DFT results

NiRb2Cl5 [#107] / HSE06 / incompressibility 11 GPa
Pd6Sr2Sb [#12] / r2SCAN / ΔH_f -0.61 eV atom⁻¹
hexagonal Pd2Si(10-10) on top of monoclinic V2O5(001) / r2SCAN+rVV10 (remark: this method failed a lab check: work of separation) / work per unit area to separate the interface into two free surfaces 1.85 J/m^2
Be15Fe7CrSi [#160] / r2SCAN / incompressibility 156 GPa
Ca2Pt2Ge [Fdd2] / r2SCAN / reflectivity (450 nm) 47 % / reflectivity (550 nm) 53 % / reflectivity (633 nm) 54 % / reflectivity (650 nm) 56 %
europium hexaboride (EuB6) [#221], (100) face, Eu termination above B and, on the other side, B termination above 4 B / r2SCAN / mean surface excess energy per unit area 2.52 J/m^2 / mean direction-averaged surface stress (tensile positive) -1.7 N/m
HfZnGa6 [P4/mmm] / r2SCAN / bulk resistivity times mean free path along the axis where the product is largest 13.6 ×10⁻¹⁶ Ω m²
Zr2I2BrCl [P1] / DD-RSH-CAM / theoretical band gap E_g 0.88 eV
ZnMn2Nb3 [#123] / r2SCAN / ΔH_f 0.04 eV atom⁻¹
AgBa3 [#63] / r2SCAN / crystal density 4.18 g/cm3
Ca5MnO6 [C2/m], (51-1) surface, ending in Ca5MnO6 over Ca5MnO6, from the bulk band edges / HSE06 / surface ionization potential (IP) 4.12 eV
InFe4Zr [#216] / r2SCAN / saturation magnetization 1.15 T / degree of spin polarisation at the Fermi energy -61 %
Ag6Al [C2/m] / r2SCAN / CIELAB lightness L* 94 / CIELAB red-green coordinate a* -2 / color parameter b* 19 / chroma in the CIE L*a*b* colour space 19
Ni12Pt3Fe [#123] / PBEsol / average DOS within approximately ±0.4 eV of the Fermi level 1.354 states/eV per atom / degree of spin polarisation around E_F -48.80 % / maximum local spin moment 2.825 μ_B
C2H6ClNO4S2 [P21/c] / r2SCAN+rVV10 / electric field gradient (EFG) V_zz at nitrogen nuclei -13.9 ×10²¹ V/m² / η of the EFG at N 0.44 / magnitude of e²qQ/h at the N site 6.86 MHz / highest-frequency N NQR line 5.90 MHz / electric field gradient (EFG) V_zz at chlorine nuclei 55.1 ×10²¹ V/m² / η of the EFG at Cl 0.06
GaSr3P3 [#64], 300 K / r2SCAN+rVV10 / κ_L 2.6 W/m·K / phonon thermal conductivity of the isotopically pure crystal 2.6 W/m·K / lattice thermal conductivity including grain-boundary scattering (100 nm grains) 1.6 W/m·K / thermal diffusivity of the lattice 1.8 mm²/s / C_V/V 1.47 MJ/(m³ K) / mode-heat-capacity-weighted average anharmonic linewidth as a percentage of frequency 2.1
GaPtCu2 (111) surface [#123] / r2SCAN+rVV10 / surface energy 1.53 J/m^2
TaCaKS4 [#11] / r2SCAN+rVV10 / average atomic basin volume of potassium from Bader analysis 21.6 Å^3 / average atomic basin volume of calcium from Bader analysis 14.0 Å^3 / average atomic basin volume of tantalum from Bader analysis 14.1 Å^3 / average atomic basin volume of sulfur from Bader analysis 34.5 Å^3
Ti4CSb2, thin film exposing the (001) face, slab thickness of about 14 Å, surface indexed in the ordered cell / r2SCAN / electron work function 3.68 eV
SrVSiO5 [C2/c] / r2SCAN+U (remark: has imaginary modes; without LO-TO splitting) / highest-frequency Γ mode without LO–TO splitting 957 cm^-1
LiTa3O8 [P21/c] / r2SCAN / Δa/a (%) per 1% ΔV/V 0.35 / relative change in lattice constant b (%) for a volume expansion of 1% 0.28 / per cent change in c-axis length for a unit-cell volume change of 1 per cent 0.34
Co7Se8 [#152] / r2SCAN (remark: metallic, and in good metals electrons carry most of the heat) / Pugh's ratio B/G 2.19 / longitudinal acoustic velocity 4.45 km/s / transverse wave speed c_T 2.37 km/s / average sound velocity 2.65 km/s / Debye temperature θ_D 313 K / minimal lattice thermal conductivity (k_min) 0.81 W/m·K
Lu3TaO7 [P-1], holes / r2SCAN + SOC / thermoelectric power (TEP) at 600 K with doping of 1e+18 per cubic centimetre 758 uV/K / thermoelectric power (TEP) at 600 K with doping of 1e+19 per cubic centimetre 559 uV/K / thermoelectric power (TEP) at 600 K with doping of 1e+20 per cubic centimetre 362 uV/K / thermoelectric power (TEP) at 600 K with doping of 1e+21 per cubic centimetre 172 uV/K
ytterbium(II) bromide (YbBr2) [#58] / HSE06 / theoretical lowest direct bandgap 3.14 eV